Calculated properties

Calculations on intermetallic Ag9Ga2Sn [No. 123] with r2SCAN meta-GGA yield a unit cell volume (Z = 1) of 211.0 Å³.
With PBE+D3(BJ), we obtain for zincblende gallium monophosphide a cell volume (8 atoms) of 162.5 Å³ and a volume per atom of 20.31 Å³.
Calculations on intermetallic RbNaPb2Bi2 [No. 156] with PET-OMat-S (machine-learned potential) yield a unit cell volume of 240.8 Å³, a number of formula units Z of 1 and a volume per atom of 40.14 Å³.
Calculations on Mg3ZnO4 [P4/mmm] with DFT (PBE) yield a unit cell volume of 79.04 Å³ and a number of formula units Z of 1.
With HSE06 hybrid DFT, we obtain for Sr3Lu4O9 [R3] a unit cell volume (hexagonal axes, 48 atoms) of 739.5 Å³.
With PET-OMat-S+D3(BJ) (machine-learned potential), we obtain for silver aluminium diselenide (AgAlSe2) [No. 115] a volume of the unit cell of 96.79 Å³, a number of formula units Z of 1 and a volume per atom of 24.20 Å³.
With r2SCAN+rVV10, we obtain for Sc2SnTe5 [C2/m] a unit-cell volume (Z = 2) of 504.2 Å³.
Calculations on ZrSi3O8 [No. 12] with rigid-ion Morse (force field) yield a unit-cell volume of 224.7 Å³ and a number of atoms in the cell of 24.